Computed values

Formula  Space group  Functional  Result
Y4PdSn3  Pmm2  DFT-r2SCAN  E_hull 84 meV atom⁻¹; E_coh 4.63 eV per atom; electronic density of states at the Fermi level N(E_F) 0.62 per eV per atom; unrenormalized Sommerfeld coefficient γ_0 11.68 mJ/(mol K²); ρ_calc 6.41 g/cm^3; formation energy E_f calculated with spin–orbit coupling (SOC) -0.835 eV per atom
Ba2CrS3  Pnma  r²SCAN+rVV10  E_hull 60 meV atom⁻¹; E_coh 4.78 eV per atom; electronic density of states at the Fermi level N(E_F) 0.41 per eV per atom; unrenormalized Sommerfeld coefficient γ_0 5.82 mJ/(mol K²); ρ_calc 4.38 g/cm^3
DyRh3Si2  P6/mmm  DFT-r2SCAN  E_hull 52 meV atom⁻¹; electronic density of states at the Fermi level N(E_F) 0.24 per eV per atom; unrenormalized Sommerfeld coefficient γ_0 3.42 mJ/(mol K²); ρ_calc 9.23 g/cm^3
Ag4AlSn  P4/mmm  DFT-r2SCAN  E_hull 92 meV atom⁻¹; E_coh 3.01 eV per atom; electronic density of states at the Fermi level N(E_F) 0.21 per eV per atom; unrenormalized Sommerfeld coefficient γ_0 3.00 mJ/(mol K²); ρ_calc 8.77 g/cm^3; formation energy E_f calculated with spin–orbit coupling (SOC) 0.041 eV per atom
La3SeS3  R-3  r²SCAN+rVV10  E_hull 76 meV atom⁻¹; E_coh 5.92 eV per atom; electronic density of states at the Fermi level N(E_F) 0.43 per eV per atom; unrenormalized Sommerfeld coefficient γ_0 7.14 mJ/(mol K²); ρ_calc 5.11 g/cm^3
La5Ru2Te2  Cmce  r²SCAN+rVV10  E_hull 63 meV atom⁻¹; E_coh 5.31 eV per atom; electronic density of states at the Fermi level N(E_F) 0.80 per eV per atom; unrenormalized Sommerfeld coefficient γ_0 16.92 mJ/(mol K²); ρ_calc 7.29 g/cm^3; formation energy E_f calculated with spin–orbit coupling (SOC) -0.909 eV per atom
V6W5Mo  Immm  DFT-r2SCAN  E_hull 5 meV atom⁻¹; E_coh 6.21 eV per atom; electronic density of states at the Fermi level N(E_F) 0.80 per eV per atom; unrenormalized Sommerfeld coefficient γ_0 22.7 mJ/(mol K²); ρ_calc 12.7 g/cm^3; formation energy E_f calculated with spin–orbit coupling (SOC) -0.079 eV per atom
Mg2Zn11  Pm-3  DFT-r2SCAN  E_hull 0.0 meV atom⁻¹; E_coh 1.59 eV per atom; electronic density of states at the Fermi level N(E_F) 0.20 per eV per atom; unrenormalized Sommerfeld coefficient γ_0 6.2 mJ/(mol K²); ρ_calc 6.46 g/cm^3
ZrAl5  Cmmm  DFT-r2SCAN  E_hull 87 meV atom⁻¹; E_coh 4.20 eV per atom; electronic density of states at the Fermi level N(E_F) 0.55 per eV per atom; unrenormalized Sommerfeld coefficient γ_0 7.74 mJ/(mol K²); ρ_calc 3.71 g/cm^3
W2Si  Fddd  DFT-r2SCAN  E_hull 0.0 meV atom⁻¹; E_coh 7.03 eV per atom; electronic density of states at the Fermi level N(E_F) 0.39 per eV per atom; unrenormalized Sommerfeld coefficient γ_0 2.76 mJ/(mol K²); ρ_calc 15.21 g/cm^3; formation energy E_f calculated with spin–orbit coupling (SOC) -0.136 eV per atom
Ba2La3Sn4  P21/c  DFT-r2SCAN  E_hull 0.0 meV atom⁻¹; E_coh 4.11 eV per atom; electronic density of states at the Fermi level N(E_F) 0.25 per eV per atom; unrenormalized Sommerfeld coefficient γ_0 5.31 mJ/(mol K²); ρ_calc 5.89 g/cm^3; formation energy E_f calculated with spin–orbit coupling (SOC) -0.901 eV per atom
TiV2Au  Ama2  DFT-r2SCAN  E_hull 14 meV atom⁻¹; E_coh 4.59 eV per atom; electronic density of states at the Fermi level N(E_F) 0.84 per eV per atom; unrenormalized Sommerfeld coefficient γ_0 7.88 mJ/(mol K²); ρ_calc 9.47 g/cm^3; formation energy E_f calculated with spin–orbit coupling (SOC) -0.261 eV per atom